Simulation summary

| Crystal | Space group | Functional | me* in the ab plane [m_0] | Electron effective mass along the c axis [m_0] |
|---|---|---|---|---|
| thallium silver scandium chloride (Tl2AgScCl6) | No. 87 | r2SCAN+rVV10 | 2.4 | 3.6 |